Computed values

## Ca6Tc3O14 (P3)
DFT (r2SCAN) results
unit cell volume (Z = 1): 306.8 Å³
volume per atom: 13.34 Å³

## sodium lanthanum titanate (NaLaTi2O6) (P4/mmm)
MACE-MPA-0 (machine-learned potential) results
unit cell volume: 119.6 Å³
number of formula units Z: 1

## Ca2FeO4 (I4/mmm)
r2SCAN+U results
unit cell volume: 166.2 Å³
number of atoms in the cell: 14

## Yb2FeH6 (Fm-3m)
PET-OMat-S (machine-learned potential) results
unit cell volume: 310.4 Å³
number of atoms in the cell: 36
volume per atom: 8.622 Å³

## Y5AgSe2S2 (C2/m)
PET-MAD-S 1.6 (machine-learned potential) results
unit cell volume: 467.3 Å³
number of formula units Z: 2

## molybdenum ditelluride (MoTe2) (Pa-3)
DFT (PBEsol) results
unit cell volume (Z = 4): 293.6 Å³

## Cu4In3Sn (Pmm2)
DFT (r2SCAN) results
unit cell volume: 141.2 Å³
number of atoms in the cell: 8

## pyrophanite (manganese titanate) (R-3)
r2SCAN+U results
unit cell volume (hexagonal axes, Z = 6): 327.3 Å³

## AlGaS2Se (Cm)
DFT (r2SCAN) results
unit cell volume: 228.6 Å³
number of formula units Z: 2

## Zr2Ag (I4/mmm)
EAM (force field) results
remark: doubtful: it relaxed to a cell whose proportions differ from the given one's by over 8%
unit cell volume (6 atoms): 128.4 Å³

## Zr3Nb3Sn2Pb (P-62m)
DFT (PBEsol) results
unit cell volume (9 atoms): 188.4 Å³

## alumina (Al2O3) (R-3)
SevenNet-0 (machine-learned potential) results
unit cell volume (hexagonal axes, 30 atoms): 275.2 Å³
volume per atom: 9.172 Å³